- MgF2(110) (P4_2/mnm) grown on LiAlGe(110) (F-43m): r2SCAN+rVV10 work of separation 0.482 J/m², shortest distance across 1.82 Å, interface dipole 0.119 eV
- Ba2InSbSe5 in Cmc21: rev-vdW-DF2 formation energy -1.22 eV/atom
- Ce3UN6 in R-3: r2SCAN meta-GGA energy above hull 0.0 meV/atom, cohesive energy 6.22 eV/atom, density 7.67 g/cm³, formation energy with spin-orbit coupling -1.641 eV/atom
- Tl2CN2 in P-1: HSE06 hybrid DFT calculated least direct gap 2.44 eV
- La2AuP2O (001) in C2/m, outermost layer O, subsurface La and, on the other side, outermost layer P, subsurface Au: r2SCAN meta-GGA mean surface energy 1.00 J/m², mean tensile surface stress averaged over directions 0.7 N/m
- Ta2CuGa3 in P6_3/mmc: r2SCAN meta-GGA colour CIELAB (L*) 77, colour CIELAB (a*) -2, colour CIELAB (b*) 2, colour CIELAB (C*) 3
- SrGaP in P3m1: DFT (PBEsol) lowest optical phonon at the zone centre (negative if imaginary) 127.5 cm⁻¹
- Cd3TeS2 in Fdd2, tellurium-site vacancy, growth conditions giving the lowest defect formation energy: r2SCAN+rVV10 with HSE06 band edges (remark: further charges may be stable) formation energy with Fermi level at valence band top (charge +2) -0.32 eV, formation energy with Fermi level at valence band top (charge 0) 1.40 eV
- CsRb2Ge2Cl7 in C2/m: r2SCAN+rVV10 calculated least direct gap 1.94 eV
- AgCd2AlTe4 in I-42m, carbon interstitial: r2SCAN+rVV10, against HSE06's band edges defect's donor level, below the conduction-band bottom 1.32 eV, defect's acceptor level, above the valence-band top 1.18 eV, defect's deepest level, from the nearer band edge 0.64 eV
- LaUTiO6 in P-31c: r2SCAN+U nearest neighbours (Ti–O) 1.98 Å, nearest neighbours (U–O) 2.15 Å, nearest neighbours (La–O) 2.47 Å
- Mg4PtAu in P4/mmm: r2SCAN meta-GGA field gradient Vzz (Mg) -0.50 ×10²¹ V/m², field gradient's asymmetry (Mg) 0.70, quadrupole coupling size (Mg) 2.41 MHz, highest NQR line (Mg) 0.669 MHz